First-principles data

r2SCAN predicts that Al2 Ba1 Mg1 Rh1 (P4/mmm) has a Re ε_r at 633 nm wavelength of 11 and an ε″(633 nm) of 14.
r2SCAN gives C2 Ge1 Sb1 Zr4 (P-6m2) a Re ε_r at 633 nm wavelength of -0.27 and an ε″(633 nm) of 16.
r2SCAN gives La4NS3 (I4/mmm) a Re ε_r at 633 nm wavelength of -0.47 and an ε″(633 nm) of 1.3.
r2SCAN+rVV10 predicts that Ga1 Se3 Th4 (Pm-3m) has a Re ε_r at 633 nm wavelength of -2.8 and an ε″(633 nm) of 11.
r2SCAN gives Ba1 Ca3 Pd8 (P3m1) a Re ε_r at 633 nm wavelength of 2.2 and an ε″(633 nm) of 19.
r2SCAN predicts that SrSnSi (C2/m) has a Re ε_r at 633 nm wavelength of 13 and an ε″(633 nm) of 14.
r2SCAN predicts that Ca2 Ga4 Ir1 Zn3 (P-4m2) has a Re ε_r at 633 nm wavelength of -14 and an ε″(633 nm) of 16.
r2SCAN gives Al1 Ca1 Ir2 La1 (Imm2) a Re ε_r at 633 nm wavelength of 1.5 and an ε″(633 nm) of 14.
r2SCAN predicts that Mg3 Ni2 (R-3) has a Re ε_r at 633 nm wavelength of -7.3 and an ε″(633 nm) of 18.
r2SCAN gives P5 Pd12 (I4/m) a Re ε_r at 633 nm wavelength of -0.29 and an ε″(633 nm) of 19.
r2SCAN gives La2RuRh3P4 (P-4m2) a Re ε_r at 633 nm wavelength of 5.0 and an ε″(633 nm) of 16.
r2SCAN predicts that Sc3CuGa3Ge2 (P-62m) has a Re ε_r at 633 nm wavelength of 2.2 and an ε″(633 nm) of 25.